First-principles data

Calculations on Sr<sub>6</sub>N<sub>3</sub>H<sub>2</sub>I (space group P-3m1) with DFT-r2SCAN yield a formation energy relative to the convex hull of 11 meV per atom, a cohesive energy of 3.52 eV/atom, a mass per unit volume of 4.35 g/cc and a formation energy with SOC of -0.931 eV/atom.
Calculations on Y<sub>6</sub>BSe<sub>5</sub> (space group C2/m) with DFT-r2SCAN yield a main component V<sub>zz</sub> of the EFG tensor at B of -0.03 ×10²¹ V/m².
With DFT-r2SCAN, we obtain for ScAu<sub>2</sub> (space group I4/mmm) an ε′(633 nm) of 13 and an ε″(633 nm) of 20.
With DFT-r2SCAN, we obtain for a (10-10)-oriented SrNbVO<sub>6</sub> surface (space group P3) (outermost layer half a layer of SrO<sub>2</sub>, subsurface Nb, from the bulk band edges) a surface ionisation energy of 7.25 eV.
Calculations on Tl<sub>2</sub>CaGeBr<sub>6</sub> (space group R3) with r²SCAN+rVV10 shifted to the HSE06 gap yield a RI (long-wavelength limit) of 2.10, an optical dielectric constant of 4.43, a RI at 589 nm of 2.20, a long-wavelength birefringence of 0.049, a birefringence at a wavelength of 589 nm of 0.054 and an Abbe number of 16.
With PBEsol+DMFT, we obtain for CoPdSi (space group P4/nmm) a maximum long-time d-shell magnetic moment in the paramagnetic phase of 0.157 Bohr magnetons, a largest equal-time local magnetic moment of any d shell of 1.373 Bohr magnetons and a quasiparticle mass enhancement 1/Z of 1.334.
Calculations on the (131) surface of NdCuGe2 (space group Cmcm) (ending in Cu over Ge) with DFT-r2SCAN yield an E<sub>surf</sub> of 0.87 J m⁻².
With DFT-HSE06, we obtain for Ca<sub>4</sub>Ni<sub>3</sub>PtGa<sub>2</sub> (space group Cm) a computed VBM–CBM gap of 0.00 eV.
With DFT-r2SCAN, we obtain for Mg<sub>6</sub>AuZn<sub>2</sub> (space group P-3m1) a lightness in the CIE L*a*b* color space of 93, a colour parameter a* of 2, a CIELAB b* (+ yellow, − blue) of 0.00 and a C* value in CIELAB color space of 2.
Calculations on Fm-3m SrSe(100) on Fm-3m PbSe(100), fit 2 with r²SCAN+rVV10 yield a work of interfacial separation of 0.424 J m⁻², a minimum distance across the interface d<sub>min</sub> of 3.13 Å and an interface dipole of -0.477 eV.
With r²SCAN + SOC, we obtain for K<sub>2</sub>ZrF<sub>6</sub> (space group C2/c) a r2SCAN band gap with spin-orbit coupling of 6.41 eV.
Calculations on Ti4Cr4Si7 (space group I4/mmm) with DFT-r2SCAN yield an average partial charge on titanium by Bader partitioning of 1.33 e, an average partial charge on chromium by Bader partitioning of 0.36 e and an average partial charge on silicon by Bader partitioning of -0.96 e.
With r²SCAN+U+rVV10, we obtain for Ni(UO<sub>2</sub>)<sub>2</sub>(PO<sub>4</sub>)<sub>2</sub>·12H<sub>2</sub>O (space group P-1) a B<sub>0</sub> of 32 GPa.
Calculations on holes in La2SiO4(CN2) (space group P-1) with r²SCAN + SOC yield a 300 K Seebeck coefficient when doped to 1e+18 carriers per cubic centimeter of 637 uV/K, a 300 K Seebeck coefficient when doped to 1e+19 carriers per cubic centimeter of 439 uV/K, a 300 K Seebeck coefficient when doped to 1e+20 carriers per cubic centimeter of 242 uV/K and a 300 K Seebeck coefficient when doped to 1e+21 carriers per cubic centimeter of 66 uV/K.
Calculations on Sr<sub>2</sub>Ag<sub>4</sub>InGa<sub>3</sub> (space group P-4m2) with DFT-r2SCAN yield an unscreened Drude ħω_p of 5.18 eV, a smallest eigenvalue of the unscreened plasma frequency tensor of 3.06 eV, a lowest volume plasmon energy E<sub>p</sub> of 10.04 eV, a plasmonic FOM (−Re ε/Im ε) at 633 nm of 1.2, a solar absorptance at zero transmittance of 27 % and a visible light transmittance of a 10 nm film of 36 %.
With r²SCAN+rVV10, we obtain for Mg3CdBr8 (space group R-3m) a mean Mg Bader volume of 5.9 Å3, a mean Cd Bader volume of 16.5 Å3 and a mean Br Bader volume of 36.4 Å3.
With DFT-r2SCAN, we obtain for NiRuSi (space group Pnma) a B<sub>0</sub> of 259 GPa.
With DFT-r2SCAN, we obtain for Cu3Zn(OH)6Cl2 (space group R-3m) a m<sub>h</sub>* (ab plane) of 8.3 m0 and a m<sub>h</sub>* along c of 9.3 m0.
With DFT-r2SCAN, we obtain for the (100) surface of Hf2NiZnN (space group P4/nmm) (6.8 Å film) a density of states within about 0.2 eV of the Fermi energy of 0.564 states/eV per atom.
Calculations on BaSn (space group Cmcm) with DFT-r2SCAN yield a 44 component of the elastic stiffness tensor in Voigt notation of 12.3 GPa, a 55 component of the elastic stiffness tensor in Voigt notation of 32.8 GPa and a 66 component of the elastic stiffness tensor in Voigt notation of 12.8 GPa.
Calculations on a (011)-oriented NbVF<sub>6</sub> surface (space group P-1) (outermost layer F, subsurface 2 F, from the bulk band edges) with DFT-HSE06 yield a surface electron affinity χ of 3.93 eV.
With r²SCAN + SOC, we obtain for Zn<sub>2</sub>PAt (space group I-42d) a Δ<sub>SO</sub> of 1.30 eV, a SOC-induced valence-band spin splitting of 0.00 meV and a SOC-induced conduction-band spin splitting of 0.00 meV.
Calculations on CeNiGe (space group P6<sub>3</sub>/mmc) with DFT-r2SCAN yield a Ni–Ge nearest-neighbor distance of 2.41 Å and a Ce–Ni nearest-neighbor distance of 3.07 Å.
With DFT-r2SCAN, we obtain for La2PtGa8 (space group P4/mmm) a main component V<sub>zz</sub> of the EFG tensor at La of 0.56 ×10²¹ V/m², a lanthanum electric field gradient (EFG) asymmetry parameter of 0.00, a La quadrupolar coupling magnitude of 2.77 MHz and a frequency of the uppermost La NQR line of 0.593 MHz.